CF-type Al2CaO4, at a pressure of 4 GPa by HSE → calculated min. direct gap 6.779 eV, orientationally averaged effective hole mass (harmonic average) 1.271 m₀